First-principles data

Q: What does PBEsol, harmonic give for orthorhombic CaTiO3 (space group Pnma) (element: Ti)?
A: The zero-point energy by PBEsol is 62.9 meV per atom, the vibrational entropy at 298 K by PBEsol is 96.5 J/(mol K), the harmonic heat capacity at 298 K by PBEsol is 98.5 J/(mol K), the mean frequency of Ti's vibrations by PBEsol is 290 cm⁻¹ and the root-mean-square displacement of Ti along one axis at 298 K by PBEsol is 0.075 Å.
When it is measured, the standard entropy is 93.63 J/(mol K) (perovskite, 298 K) and the heat capacity is 98.08 J/(mol K) (perovskite, 298 K).

Q: What does PBEsol, harmonic give for Ba2CdWO6 (space group I4/m)?
A: The zero-point energy by PBEsol is 51.7 meV per atom and the vibrational entropy at 298 K by PBEsol is 275 J/(mol K).

Q: What does PBEsol, harmonic give for KGaGe2S6 (space group P1)?
A: The zero-point energy by PBEsol is 38.7 meV per atom, the vibrational entropy at 298 K by PBEsol is 322 J/(mol K) and the harmonic heat capacity at 298 K by PBEsol is 224 J/(mol K).